Simulation summary

Crystal & Symmetry & Theory & Result \\
\hline
CdSSeTeZn2 & Cm, #8 & PET-OMat-S (machine-learned potential) & volume of the unit cell 631.8 Å³; number of formula units Z 4 \\
Ga3InN4 & R3m, #160 & DFT (LDA) & conventional cell volume (hexagonal axes) 292.7 Å³; number of formula units Z 3 \\
O4SnZn2 & C2/m, #12 & DFT (PBEsol) & cell volume V 175.7 Å³; number of formula units Z 2 \\
TcAs & P213 & DFT (r2SCAN) & unit-cell volume 122.7 Å³; number of formula units Z 4 \\
AlB3Be6Ga8N24Si6 & P1, #1 & hybrid DFT (HSE06) & unit cell volume 429.1 Å³; number of formula units Z 1 \\
MgS2SeTeZn3 & Amm2, #38 & DFT (PBEsol) & volume of the conventional unit cell 366.6 Å³; number of formula units Z 2 \\
AlBSb2 & P3m1, #156 & DFT (LDA) & unit cell volume (Z = 1) 90.67 Å³; volume per atom 22.67 Å³ \\
SrPbSnF6 & Aem2 & r2SCAN+rVV10 & unit cell volume (Z = 4) 577.4 Å³ \\